Calculated properties

Q: What does r2SCAN meta-GGA give for Ir<sub>3</sub>Hf [Pm-3m]?
A: The density ρ is 20.52 g/cm^3, the energy above the convex hull of competing phases is -132 meV atom⁻¹, the cohesive energy is 7.80 eV atom⁻¹ and the DOS at E<sub>F</sub> is 0.65 per eV per atom.

Q: What does r2SCAN meta-GGA give for Hf<sub>5</sub>ScN<sub>6</sub> [C2/m]?
A: The dω_max/dP is 3.4 cm-1/GPa, the −∂ln ν/∂ln V for the topmost phonon mode is 1.72, the minimum Grüneisen coefficient of vibrational modes with wavenumbers of at least 50 cm-1 is 1.4 and the bulk modulus is 270 GPa.